{"compound": "MgCrV(PO4)2F2", "space_group": "P-1", "method": "r²SCAN+U", "ω_max [cm⁻¹]": 1256, "highest Γ-point LO phonon wavenumber [cm⁻¹]": 1221, "phonon band center [cm⁻¹]": 475, "Debye temperature ΘD based on the mean phonon frequency ⟨ω⟩ [K]": 911, "largest phonon band gap [cm⁻¹]": 255, "zero-point energy correction [meV atom⁻¹]": 88.3}